Simulation summary

Formula	Space group	Functional	Calculated band gap [eV]
rocksalt-derived NbMg$_2$N$_3$	C2/m	HSE06	1.84
La3Rh2Ga3	C2/m	r2SCAN	0.00